Calculated properties

LaAg2BiS4 in P2/m, electrons; r2SCAN+SOC (remark: The undoped crystal's own electrons and holes change the coefficient by 10 μV/K or more up to 10¹⁹ per cm³ at 900 K, and the second set's often at heavier doping and lower temperature too. Those values hang on the gap, and on giving electrons and holes the same relaxation time. r2SCAN usually makes a gap too narrow. HSE06 gives these bands a gap of 1.05 eV); peak τ-scaled power factor σS²/τ at 300 K: 8.6 ×10¹⁰ W/(m K² s); peak τ-scaled power factor σS²/τ at 600 K: 22 ×10¹⁰ W/(m K² s); peak τ-scaled power factor σS²/τ at 900 K: 35 ×10¹⁰ W/(m K² s)
PdAl2Cl8 in #14; r2SCAN+rVV10; splitting of the top two valence bands: 0.00 eV
Sr2(O2)Br3 in #12; HSE06; theoretical direct band gap: 3.37 eV
Li2B2O4(OH)4 in #14; r2SCAN+rVV10; theoretical band gap Eg: 4.41 eV
BeCd3Se2Te2 in #25; PET-MAD-S 1.6 (machine-learned potential); isotropic shear modulus μ (Hill approximation): 18.71 GPa; Hill-averaged Young's modulus: 49.58 GPa; Hill-averaged Poisson ratio: 0.325; longitudinal sound speed in the polycrystalline material: 3.614 km s⁻¹; polycrystalline transverse sound velocity: 1.841 km s⁻¹; Debye temperature (elastic): 201.0 K
BiSbTeSe2 in #160; B3LYP (remark: it relaxed far from the starting structure); average volume per atom: 45.5 Å³/atom
MnCo2Al3 in #123, (103) facet, top layer MnCo2Al3, then MnCo2Al3; r2SCAN; WF: 4.71 eV
Li2ZnGeO4 in #7; r2SCAN; elastic constant C44: 46.5 GPa; elastic constant C55: 46.7 GPa; elastic constant C66: 39.7 GPa; elastic constant C15: -0.4 GPa; elastic constant C25: -0.8 GPa; elastic constant C35: 0.6 GPa